First-principles data

InGa2P3 (No. 21) was studied in PET-OMat-S+D3(BJ) (machine-learned potential), where its conventional cell volume equals 524.9 Å³ and its number of atoms in the cell equals 24.